Simulation summary

r²SCAN gives tetragonal lead bismuth niobate (remark: has imaginary modes) a min. phonon freq. (imag. as negative) of -122 1/cm and an upper limit of the phonon spectrum of 925 1/cm.
r2SCAN+U gives Ba₃Mn₂NbO₉ in C2/m, #12 (remark: has imaginary modes) a min. phonon freq. (imag. as negative) of -306 1/cm and an upper limit of the phonon spectrum of 762 1/cm.
r²SCAN gives SrLa₂TiN₄ in Cmcm, #63 (remark: has imaginary modes) a min. phonon freq. (imag. as negative) of -100 1/cm, an upper limit of the phonon spectrum of 802 1/cm and a frequency of the highest longitudinal optical (LO) mode at the Γ point of 802 1/cm.
r2SCAN+U gives BaMn₂F₆ in P-31m, #162 (remark: has imaginary modes) a min. phonon freq. (imag. as negative) of -25 1/cm, an upper limit of the phonon spectrum of 445 1/cm and a frequency of the highest longitudinal optical (LO) mode at the Γ point of 445 1/cm.
r2SCAN+U predicts that LaMn7O12 in C2/m (remark: has imaginary modes) has a min. phonon freq. (imag. as negative) of -102 1/cm.
r²SCAN gives RbNaMgP2O7 in Cmc21 (remark: has imaginary modes) a min. phonon freq. (imag. as negative) of -69 1/cm, an upper limit of the phonon spectrum of 1246 1/cm and a frequency of the highest longitudinal optical (LO) mode at the Γ point of 1246 1/cm.
r²SCAN gives Sr6PN2F3 in C2/m (remark: has imaginary modes) a min. phonon freq. (imag. as negative) of -83 1/cm, an upper limit of the phonon spectrum of 427 1/cm and a frequency of the highest longitudinal optical (LO) mode at the Γ point of 426 1/cm.
r²SCAN gives Rb₂KBiF₆ in Fm-3m, #225 (remark: has imaginary modes) a min. phonon freq. (imag. as negative) of -95 1/cm and an upper limit of the phonon spectrum of 483 1/cm.